First-principles data

Calculations on orthorhombic In$_{2}$GaSb$_{3}$ (No. 44) with PET-OMAD-S+D3(BJ) (machine-learned potential) yield a unit-cell volume of 375.5 Å³ and a number of formula units Z of 2.
Calculations on antiperovskite Ba$_{3}$SnO (No. 221) with r²SCAN yield a unit-cell volume (Z = 1) of 163.2 Å³.
Calculations on triclinic V$_{9}$Te$_{8}$ (No. 1) with r²SCAN yield a unit-cell volume (Z = 1) of 391.9 Å³.
Calculations on trigonal B$_{2}$Al$_{2}$P$_{3}$As (No. 156) with r²SCAN yield a unit-cell volume of 132.7 Å³, a number of atoms in the cell of 8 and a volume per atom of 16.58 Å³.
Calculations on YPSe3 (P-1) with r2SCAN+rVV10 yield a unit-cell volume (10 atoms) of 253.6 Å³ and a volume per atom of 25.36 Å³.
Calculations on FeZr6Cl14 (Cmce) with r2SCAN+rVV10 yield a unit-cell volume (84 atoms) of 2150 Å³.
Calculations on trigonal titanium dibromide (No. 164) with r²SCAN yield a unit-cell volume (3 atoms) of 83.01 Å³ and a volume per atom of 27.67 Å³.
With PET-OMat-S (machine-learned potential), we obtain for cubic Nb$_{3}$Pd (No. 223) a unit-cell volume of 140.7 Å³ and a number of formula units Z of 2.
With GGA-PBEsol, we obtain for the barium strontium hafnium oxide BaSrHf₂O₆ (P4/mmm) a unit-cell volume of 140.5 Å³ and a number of atoms in the cell of 10.
With r²SCAN, we obtain for monoclinic Th$_{2}$MgRuTl (No. 11) a unit-cell volume of 264.7 Å³ and a number of formula units Z of 2.
With GGA-PBEsol, we obtain for monoclinic RuCo$_{6}$ (No. 12) a unit-cell volume of 150.5 Å³ and a number of formula units Z of 2.
Calculations on monoclinic AgZnCdGaTe$_{4}$ (No. 6) with r²SCAN yield a unit-cell volume of 250.9 Å³ and a number of atoms in the cell of 8.
With MACE-MPA-0 (machine-learned potential), we obtain for trigonal MgBi$_{2}$O$_{6}$ (No. 162) a unit-cell volume (Z = 1) of 122.4 Å³ and a volume per atom of 13.60 Å³.
Calculations on rhombohedral CrTi$_{2}$V$_{2}$S$_{6}$ (No. 148) with r²SCAN yield a unit-cell volume (hexagonal axes, Z = 3) of 553.1 Å³.
With r²SCAN, we obtain for orthorhombic CoNb$_{2}$S$_{4}$ (No. 58) a unit-cell volume (14 atoms) of 233.8 Å³.
Calculations on orthorhombic Er$_{4}$Co$_{4}$BC$_{3}$ (No. 69) with MACE-MPA-0 (machine-learned potential) yield a unit-cell volume (Z = 4) of 720.1 Å³ and a volume per atom of 15.00 Å³.
With r²SCAN, we obtain for BaOs$_{4}$Sb$_{12}$ skutterudite a unit-cell volume (34 atoms) of 831.0 Å³.
Calculations on tetragonal RhSn$_{2}$ (No. 140) with vdW-DF2 yield a unit-cell volume (Z = 4) of 273.8 Å³.
Calculations on In2GaScO6 (P1) with MACE-MPA-0 (machine-learned potential) yield a unit-cell volume of 134.1 Å³ and a number of atoms in the cell of 10.
Calculations on monoclinic Ru$_{10}$SiGe (No. 12) with r²SCAN yield a unit-cell volume of 327.5 Å³, a number of formula units Z of 2 and a volume per atom of 13.65 Å³.
With HISS, we obtain for In2Au3Sb5 (R3m) a unit-cell volume (hexagonal axes, 30 atoms) of 925.8 Å³.
With r²SCAN, we obtain for orthorhombic aluminum monosulfide (No. 58) a unit-cell volume of 185.5 Å³, a number of atoms in the cell of 8 and a volume per atom of 23.18 Å³.
Calculations on InGaTe2 (P-6m2) with optB86b-vdW yield a unit-cell volume of 266.0 Å³ and a number of formula units Z of 2.
Calculations on orthorhombic CaNi$_{5}$Si$_{3}$ (No. 63) with r²SCAN yield a unit-cell volume of 489.2 Å³ and a number of atoms in the cell of 36.
Calculations on triclinic C$_{14}$H$_{18}$Cl$_{2}$N$_{6}$O$_{6}$Pd (No. 2) with r2SCAN+rVV10 yield a unit-cell volume (Z = 1) of 474.7 Å³.
Calculations on Sr2Pd4Zn5 (Fmmm) with r²SCAN yield a unit-cell volume (44 atoms) of 858.0 Å³ and a volume per atom of 19.50 Å³.
Calculations on Sc5GaTe4 (Cmcm) with r2SCAN+rVV10 yield a unit-cell volume of 992.0 Å³ and a number of formula units Z of 4.
With GGA-PBEsol, we obtain for Y2Au2Sn (Immm) a unit-cell volume (10 atoms) of 230.2 Å³ and a volume per atom of 23.02 Å³.
With PET-OMAD-S (machine-learned potential), we obtain for trigonal Nb$_{3}$VC$_{2}$ (No. 156) a unit-cell volume of 78.22 Å³, a number of formula units Z of 1 and a volume per atom of 13.04 Å³.
Calculations on hexagonal zirconium monoxide with r²SCAN yield a unit-cell volume (Z = 3) of 77.22 Å³.
With r2SCAN+rVV10, we obtain for BaZnTi₂N₄ (Ama2, orthorhombic) a unit-cell volume of 529.3 Å³ and a number of formula units Z of 4.
With r²SCAN, we obtain for K2Pb2O3 (I213) a unit-cell volume of 603.4 Å³ and a number of atoms in the cell of 28.